Computed values

Nb<sub>12</sub>InSb<sub>3</sub> (Pmmm) by r²SCAN → bare plasma frequency ω<sub>pl</sub> 2.44 eV, rms band velocity at the Fermi level 1.96 ×10⁵ m/s, λ × ρ<sub>0</sub> 19.4 ×10⁻¹⁶ Ω m², minimum unscreened plasma frequency 2.29 eV, largest principal value of ω<sub>p</sub> 2.53 eV, best-axis ρλ 18.2 ×10⁻¹⁶ Ω m²
Sm5Pt2O12 (C2/m) by HSE06 (remark: 4f levels left out) → calculated E<sub>g</sub> 0.00 eV
Bi<sub>2</sub>TeS<sub>5</sub> (Cmcm) by HSE06 + spin-orbit coupling → undoped thermopower at 300 K with ∇T along a -519 uV/K, undoped thermopower at 600 K with ∇T along a -342 uV/K, undoped thermopower at 900 K with ∇T along a -259 uV/K, intrinsic Seebeck coefficient along the b axis at 300 K 563 uV/K, intrinsic Seebeck coefficient along the b axis at 600 K 326 uV/K, intrinsic Seebeck coefficient along the b axis at 900 K 258 uV/K
TiO(IO3)2 (Cmc21) by r2SCAN and r2SCAN+rVV10 (remark: signs depend on the cell's orientation) → electronic contribution to the Pockels coefficient r<sub>33</sub> 3.02 pm/V, electronic contribution to the Pockels coefficient r<sub>13</sub> 0.55 pm/V, electronic contribution to the Pockels coefficient r<sub>51</sub> 0.41 pm/V, electronic contribution to the Pockels coefficient r<sub>23</sub> 0.18 pm/V, electronic contribution to the Pockels coefficient r<sub>42</sub> 0.16 pm/V
MoRhCu<sub>2</sub> (P4/mmm) by SG4 → lowest zone-centre optic mode frequency (negative when imaginary) 138.4 1/cm
TiTa6W5 (Immm) by r²SCAN → E<sub>form</sub> -0.08 eV per atom
Ba<sub>2</sub>P<sub>6</sub>O<sub>17</sub> (P2<sub>1</sub>/c) by r²SCAN → E<sub>form</sub> -2.54 eV per atom
Nb<sub>3</sub>WFe<sub>8</sub> (P3m1) by r2SCAN + spin-orbit coupling → μ<sub>orb</sub> of W (spins ∥ c) -0.076 μ_B, W orbital moment for magnetization along the a axis -0.076 μ_B